First-principles data

Calculations on rock-salt barium oxide with diffusion Monte Carlo on cohesion (with LDA's fixed nodes, against r2SCAN) yield a diffusion Monte Carlo correction to the cohesive energy of -0.16 eV atom⁻¹.